Computed values

Formula	Space group	Case	Method	Result
Ti3O	R32	at 4 GPa	r²SCAN	DOS within ~0.4 eV of E$_{F}$ 0.658 states/eV per atom
NaSrBr2Cl	Cmcm	-	r²SCAN+rVV10	Na–Cl nearest-neighbor distance 2.71 Å; Sr–Cl nearest-neighbor distance 2.90 Å; Na–Br nearest-neighbor distance 2.95 Å